Computed values

MgSc₂GeO₆ (space group R3̄) by AM05 => calculated smallest direct gap 4.773 eV
In₂AlGaS₄ (space group I4̄2m) by HSE => calculated smallest direct gap 0.676 eV, hole mass (harmonic mean over directions) 0.457 m_e
Be₄CdTe₅ (space group I4̄m2) by MGGAC => calculated smallest direct gap 2.688 eV
Na₂H₄BO₄Cl (space group P4/nmm) by HSE => calculated smallest direct gap 6.692 eV
Mg₂HgZn₂Se₅ (space group I4̄m2), under an applied pressure of 0.5 GPa by HSE => calculated smallest direct gap 1.931 eV
PbGe₂Te₃ (space group Cm) by DD-r2SCANH => calculated smallest direct gap 1.216 eV
Li₂ThBi₂ (space group P3̄m1), under an applied pressure of 2 GPa by HSE12+SOC (remark: doubtful: the gap is so narrow that the bands may be crossed or inverted) => calculated smallest direct gap 0.731 eV
Ag2HgSnSTe3 (space group Cm) by HSE => calculated smallest direct gap 0.475 eV
SbInF₆ (space group R3̄), (0001) in-plane biaxial strain of -0.75% by HSE (remark: doubtful: it relaxed to a cell whose proportions differ from the given one's by over 8%) => calculated smallest direct gap 4.803 eV, hole mass (harmonic mean over directions) 1.126 m_e, energy relative to the unstrained cell 0.793 meV/atom, mean in-plane stress, positive in tension -0.242 GPa
Sc₃GaAlN₅ (space group R3m), uniaxial [0001] strain of -3% by HSEsol => calculated smallest direct gap 3.707 eV
CaC4O4 (space group I41/amd), -1.6% uniaxial strain along [100] by TM => calculated smallest direct gap 4.082 eV
Be4Te3Se (space group Amm2), +1% biaxial strain in the (010) plane by HISS => calculated smallest direct gap 2.869 eV, energy relative to the unstrained cell 1.539 meV/atom, mean in-plane stress, positive in tension 1.114 GPa
Na₂ZnSiS₄ (space group Pc) by r2SCANh => calculated smallest direct gap 4.627 eV
MnPtO₃ (space group R3̄) by HSE => calculated smallest direct gap 3.128 eV, largest spin moment on one atom 4.318 μB
ScAsO₃ (space group R3m) by HLE16 => calculated smallest direct gap 4.362 eV
LuTaO₄ (space group P2/c), uniaxial [010] strain of +1.6% by DD-RSH-CAM => calculated smallest direct gap 7.439 eV